DFT results

Calculations on tetragonal Al$_{5}$Mn$_{2}$Zr (I4/mmm) with r²SCAN yield a shear modulus of 92.6 GPa, a Young's modulus of 212 GPa, a Poisson ratio of 0.15, a density of 4.55 g/cm³, a hydrostatic bulk modulus of 100 GPa and a universal anisotropy index of 0.10.